| Crystal | Symmetry | Functional | Result |
|---|---|---|---|
| Mg2WTeO8 | P2 | PBEsol | unit cell volume 132.3 Å³; number of atoms in the cell 12; volume per atom 11.02 Å³ |
| Sc2TiO5 | Pnma | r2SCAN | unit cell volume (Z = 4) 356.2 Å³ |
| rock-salt SnSe | - | LDA | unit cell volume (Z = 4) 211.9 Å³ |
| GaAl3P4 | Cc | PET-OMat-S (machine-learned potential) | unit cell volume 668.3 Å³; number of formula units Z 4; volume per atom 20.88 Å³ |
| Mn4Ir2Rh4Pt2Al3Ga | Fmm2 | SevenNet-0 (machine-learned potential) | unit cell volume (64 atoms) 903.9 Å³ |
| ScHf3Zn4 | Pmmm | r2SCAN | unit cell volume 142.4 Å³; number of atoms in the cell 8; volume per atom 17.80 Å³ |
| In7P5As2 | R3m | PBE | unit cell volume (hexagonal axes) 1148 Å³; number of atoms in the cell 42 |
| Sc4Fe3Al16 | P4/mmm | r2SCAN | unit cell volume (23 atoms) 379.5 Å³; volume per atom 16.50 Å³ |